DFT results

1. TiWCoPtSi4 (space group Cm, #8): PET-OMat-S (machine-learned potential) volume of the conventional unit cell (Z = 4) 452.7 Å³
2. Sc3InN4 (space group C2/m, #12): DFT (PBEsol) unit cell volume 184.0 Å³, number of formula units Z 2, volume per atom 11.50 Å³
3. Cu2HgSnSeS3 (space group Cm, #8): r2SCAN+rVV10 volume of the unit cell 348.8 Å³, number of formula units Z 2
4. AuCuO (space group Cmme, #67): DFT-LDA volume of the unit cell (Z = 4) 171.9 Å³
5. BaCa2Pd (space group Cmcm, #63): r2SCAN+rVV10 volume of the unit cell 566.7 Å³, number of formula units Z 4
6. Ni3Cu3Sn2 (space group P-6m2, #187): PET-OMAD-S (machine-learned potential) volume of the unit cell (Z = 1) 104.2 Å³, volume per atom 13.02 Å³
7. MnPd2PtNi4 (space group P4/mmm, #123): r2SCAN meta-GGA unit cell volume 102.6 Å³, number of formula units Z 1, volume per atom 12.83 Å³
8. blythite (Mn5Si3O12): PBE+D3 (remark: D3 may have made this false) unit cell volume (Z = 8) 1656 Å³